Simulation summary

Q: What does r2SCAN+U give for Cs2Cu2PuO6 (space group C2/m)?
A: The DOS(E_F) is 0.045 per eV per atom.

Q: What does r2SCAN+U give for SrMgNi(PO4)2 (space group P-1) (at 300 K)?
A: The wavenumber below which modes carry 50% of the heat in a polycrystal with 100 nm grains is 67 1/cm and the wavenumber below which modes carry 90% of the heat in a polycrystal with 100 nm grains is 190 1/cm.

Q: What does HSE06 with spin–orbit coupling give for n-type carriers in Lu2O2S (space group P-3m1)?
A: The maximum S²σ/τ at 300 K is 7.9 ×10¹⁰ W/(m K² s), the maximum S²σ/τ at 600 K is 25 ×10¹⁰ W/(m K² s) and the maximum S²σ/τ at 900 K is 48 ×10¹⁰ W/(m K² s).

Q: What does r²SCAN give for CeCu6O8Br (space group Fm-3m)?
A: The magnetic polarization J is 0.058 T and the electron spin polarisation at ε_F is 97 %.

Q: What does r²SCAN give for Tb5Ni2In4 (space group Pbam)?
A: The ρλ product along the least favorable axis is 44.0 ×10⁻¹⁶ Ω m².

Task: estimate the SevenNet-0 (machine-learned potential) result for InAl3P2Sb2 (space group Cm) (-2% biaxial strain in the (001) plane).
Answer: lowest zone-center optical phonon frequency (negative if imaginary) 50.66 1/cm

Q: What does r²SCAN give for Cu2ZnI4 (space group I-42m)?
A: The lowest zone-center optical phonon frequency (negative if imaginary) is 50.87 1/cm.

Q: What does r2SCAN shifted to the HSE06 gap give for RbTlPbF6 (space group P312)?
A: The refractive index n (λ → ∞) is 1.56, the ε_inf is 2.43, the refractive index at 589 nm is 1.58, the long-wavelength birefringence is 0.067, the birefringence at 589 nm is 0.078 and the reciprocal dispersive power is 30.

Q: What does r²SCAN give for NbRhGe (space group Pnma)?
A: The mean Bader atomic volume of niobium is 14.3 Å3, the mean Bader atomic volume of rhodium is 16.9 Å3 and the mean Bader atomic volume of germanium is 14.9 Å3.

Task: estimate the r2SCAN with spin–orbit coupling result for n-type carriers in Au2O(SeO3)2 (space group Pba2).
Answer: thermopower at 900 K for a doping level of 1e+18 cm⁻³ -677 μV/K, thermopower at 900 K for a doping level of 1e+19 cm⁻³ -480 μV/K, thermopower at 900 K for a doping level of 1e+20 cm⁻³ -286 μV/K and thermopower at 900 K for a doping level of 1e+21 cm⁻³ -120 μV/K

Q: What does r²SCAN give for Mn5Rh4Au4Sn (space group Cmmm)?
A: The average volume per atom is 15.6 Å³ per atom.

Task: estimate the r²SCAN result for lonsdaleite Si.
Answer: Si 3p electron count per atom (filled states) 2.8 and normalized first moment of the occupied Si 3p projected density of states about the VBM -3.92 eV